C12H6N2O4Pb in Pmn21 by r2SCAN+rVV10 and r2SCAN -> frequency of the strongest IR mode 1340 cm⁻¹, intensity of the strongest IR band 2398 km/mol, total integrated IR intensity 7219 km/mol, highest longitudinal-optic (LO) polar mode frequency 3231 cm⁻¹